Simulation summary

r²SCAN+rVV10 predicts that EuI2 (space group Pnma) has a cv at 298 K of 0.182 kJ/(kg K).
r²SCAN+rVV10 gives CaY2Te4 (space group Imma, No. 74) a cv at 298 K of 0.233 kJ/(kg K).
r²SCAN+rVV10 gives FeIn2TeSe3 (space group P1, No. 1) a cv at 298 K of 0.257 kJ/(kg K).
r2SCAN predicts that strontium selenate (SrSeO4) (space group Cmcm, No. 63) has a cv at 298 K of 0.486 kJ/(kg K).
r2SCAN predicts that KIn(TeO3)2 (space group Pnma, No. 62) has a cv at 298 K of 0.395 kJ/(kg K).
r2SCAN gives SrS2O7 (space group P-1) a cv at 298 K of 0.612 kJ/(kg K).
r2SCAN gives Cu2Ga2TeSe3 (space group C2, No. 5) a cv at 298 K of 0.301 kJ/(kg K).
r2SCAN predicts that calcium ferrite-type CaAl2O4 has a cv at 298 K of 0.762 kJ/(kg K).
r²SCAN+rVV10 predicts that K2LaCl5 (space group Pnma, No. 62) has a cv at 298 K of 0.486 kJ/(kg K).
r²SCAN+rVV10 predicts that K2SnSe3 (space group P-1) has a cv at 298 K of 0.333 kJ/(kg K).
r2SCAN predicts that MgZn2P2 (space group P-3m1, No. 164) has a cv at 298 K of 0.528 kJ/(kg K).
r2SCAN gives CaZnAsF (space group P4/nmm, No. 129) a cv at 298 K of 0.465 kJ/(kg K).
r²SCAN+rVV10 predicts that Mg3In2S6 (space group R3, No. 146) has a cv at 298 K of 0.493 kJ/(kg K).
r²SCAN+rVV10 gives B2S2O9 (space group C2, No. 5) a cv at 298 K of 0.752 kJ/(kg K).
r2SCAN predicts that Sr2Zn2O2TeSe (space group P3m1, No. 156) has a cv at 298 K of 0.333 kJ/(kg K).
r²SCAN+U predicts that FeCrF6 (space group R-3, No. 148) has a cv at 298 K of 0.727 kJ/(kg K).
r²SCAN+rVV10 gives CsK2Ag3Bi2 (space group R-3m) a cv at 298 K of 0.206 kJ/(kg K).
r2SCAN gives Li6PS5I (space group Cc) a cv at 298 K of 0.767 kJ/(kg K).
r2SCAN predicts that IrPSe (space group Pca21) has a cv at 298 K of 0.215 kJ/(kg K).
r²SCAN+rVV10 predicts that Ag3NbSe4 (space group P-43m, No. 215) has a cv at 298 K of 0.260 kJ/(kg K).
r2SCAN predicts that Ca2PbSi3O9 (space group P-1) has a cv at 298 K of 0.499 kJ/(kg K).
r²SCAN+rVV10 gives Ag2GeTe3 (space group Cmc21, No. 36) a cv at 298 K of 0.216 kJ/(kg K).
r2SCAN predicts that Y3Bi5O12 (space group I-43m) has a cv at 298 K of 0.274 kJ/(kg K).
r²SCAN+U gives CaZnCo2F8 (space group Cmmm, No. 65) a cv at 298 K of 0.689 kJ/(kg K).
r²SCAN+U gives iron metagermanate clinopyroxene (space group C2/c, No. 15) a cv at 298 K of 0.526 kJ/(kg K).
r²SCAN+U gives sodium tetrachlorocobaltate (Na2CoCl4) (space group Pnma, No. 62) a cv at 298 K of 0.668 kJ/(kg K).
r2SCAN predicts that BaTiTeO6 (space group P-31c) has a cv at 298 K of 0.409 kJ/(kg K).
r2SCAN predicts that CaZn2WN4 (space group Pmn21, No. 31) has a cv at 298 K of 0.370 kJ/(kg K).
r2SCAN predicts that Ag2CdGeS4 (space group I-42m) has a cv at 298 K of 0.347 kJ/(kg K).
r²SCAN+rVV10 predicts that Ca4GeSe5 (space group I4, No. 79) has a cv at 298 K of 0.380 kJ/(kg K).
r2SCAN gives lithium calcium germanate (Li2CaGeO4) (space group I-42m, No. 121) a cv at 298 K of 0.766 kJ/(kg K).
r2SCAN gives Cu2(AsO4)Cl (space group P21/m) a cv at 298 K of 0.518 kJ/(kg K).